Simulation summary

| Compound | Symmetry | Method | Result |
|---|---|---|---|
| LiCu2O2 | Pnma | r2SCAN | unit cell volume (20 atoms) 200.0 Å³ |
| Y3Mg4S8 | #12 | r2SCAN | unit cell volume 624.3 Å³; number of formula units Z 2; volume per atom 20.81 Å³ |
| Cr2SeSBr2 | Pmm2 | r²SCAN+rVV10 | unit cell volume 137.5 Å³; number of formula units Z 1 |
| rhombohedral Ba2BiTaO6 | - | r2SCAN | unit cell volume (hexagonal axes, 30 atoms) 473.4 Å³ |
| cesium silver bismuth chloride | #123 | HSEsol | unit cell volume 311.2 Å³; number of atoms in the cell 10 |
| monazite-type lead selenate | - | MACE-MPA-0 (machine-learned potential) | unit cell volume (Z = 4) 385.3 Å³ |
| CdMg3S3Te | #156 | PBEsol | unit cell volume 203.9 Å³; number of formula units Z 1; volume per atom 25.49 Å³ |
| Ti4Co7Ni | #10 | PET-OMat-S (machine-learned potential) | unit cell volume (Z = 1) 147.3 Å³ |
| Zn2STe | #156 | WC | unit cell volume (4 atoms) 93.49 Å³; volume per atom 23.37 Å³ |
| KPrO2 | #166 | r2SCAN | unit cell volume (hexagonal axes) 211.3 Å³; number of atoms in the cell 12; volume per atom 17.61 Å³ |
| CdHg6SeTe4S2 | Cm | HSE06 | unit cell volume (Z = 2) 882.9 Å³; volume per atom 31.53 Å³ |
| InGaAl2P4 | #6 | PBE | unit cell volume 177.3 Å³; number of formula units Z 1 |
| D019 La3Al | - | r2SCAN | unit cell volume (8 atoms) 247.6 Å³; volume per atom 30.95 Å³ |
| CaYAsS | #123 | r2SCAN | unit cell volume (Z = 1) 96.18 Å³ |
| Mg4In3Bi4 | Immm | r²SCAN+rVV10 | unit cell volume 614.0 Å³; number of atoms in the cell 22 |
| Sn3Si5 | #121 | LDA | unit cell volume 396.7 Å³; number of formula units Z 2 |